Simulation summary

Q: What does r2SCAN give for NiSiTe (Pca21) (at 600 K)?
A: The phonon frequency below which 50% of the heat is carried for a grain size of 100 nm is 73 1/cm and the phonon frequency below which 90% of the heat is carried for a grain size of 100 nm is 145 1/cm.

Q: What does HSE06 give for BaCe2O4 (Pnma)?
A: The maximum absolute local magnetic moment on Ce (atomic-sphere integration) is 0.93 μ_B.

Task: estimate the r2SCAN result for Sr3YMg4 (P4/mmm).
Answer: ρλ along the worst axis 25.0 ×10⁻¹⁶ Ω m² and transport spin polarisation -11 %

Q: What does HSE06 give for Li5NiOF5 (P4/mmm)?
A: The theoretical electronic band gap is 4.61 eV.

Task: estimate the HSE06 result for C10H10ClNO4 (P2_1/m).
Answer: theoretical minimum direct energy gap 4.01 eV and theoretical band gap in the presence of spin-orbit coupling 3.98 eV

Q: What does r2SCAN+rVV10 give for SrHf4Te8 (C2/m)?
A: The ρλ along the worst axis is 994 ×10⁻¹⁶ Ω m².

Task: estimate the HSE06 result for Ag2Sc2NpSe6 (C2/m).
Answer: theoretical electronic band gap 1.77 eV

Task: estimate the r2SCAN+rVV10 result for alpha-As2Te3 (C2/m) (calculated at 300 K).
Answer: lattice contribution to the thermal conductivity 1.3 W/mK, isotopically pure lattice thermal conductivity 1.3 W/mK, lattice thermal conductivity at a grain size of 100 nm 1.0 W/mK, lattice thermal diffusivity αL 0.91 mm²/s, volumetric specific heat at constant volume 1.38 MJ/(m³ K) and anharmonic linewidth/frequency (heat-capacity-weighted, %) 2.8
In experiments on it, the thermal conductivity is 2.5 W/(m K) (298 K).